DFT results

crystal; symmetry; system; functional; remark; result
tetragonal NbCo2Al; P4/mmm; -; SCAN; -; calculated band gap 0.00 eV
monoclinic SrY2Se4; P2/m; -; r2SCAN+rVV10; -; "m_h* along the heaviest direction 2.17 mₑ; density of states effective mass of holes m_dh 1.00 mₑ; splitting between the top two valence bands at the VBM 0.09 eV; minimum energy spacing between the highest and second-highest valence bands near the band edge 0.04 eV"
monoclinic Fe2VO5; C2/c; transition: Néel; r2SCAN+U fit to orders; -; "MFA antiferromagnetic transition temperature T_N by energy-mapping analysis 423 K; paramagnetic Curie temperature θ_p by total-energy mapping of magnetic orders -178 K; magnon bandwidth W from a fit to the energies of magnetic configurations 61 meV; magnon velocity from energy mapping 14.9 km/s"
orthorhombic WVO4; Pnc2; -; HSEsol; -; largest atomic spin magnetic moment 1.958 μB
monoclinic CrB2O4F2; Cm; -; r2SCAN+rVV10; the magnetic order is undecided; net spin moment 0.00 Bohr magnetons per atom
K2CuF5; Pnma; -; DFT-r2SCAN; -; "density 3.44 g/cm3; decomposition energy ΔE_d (compound minus competing phases) -39 meV/atom; cohesive energy 3.71 eV per atom"
cubic CdO (110) surface; Fm-3m; 6.8 Å film; DFT-PBE; -; "mean nearest-neighbour distance 2.271 Å; film thickness measured between the outermost atomic centers 4.881 Å; separation of the closest pair of atoms 2.261 Å"
rhombohedral Cu2HfBr6; R-3; -; r2SCAN+rVV10; -; "m*_DOS,e 5.94 mₑ; effective electron mass m_n* in the direction of lowest mass 1.11 mₑ; maximum directional electron effective mass 25.05 mₑ; energy separation to the next conduction band at the CBM 0.33 eV; density of states effective mass of holes m_dh 7.09 mₑ; effective hole mass m_h* along the direction of smallest mass 1.90 mₑ"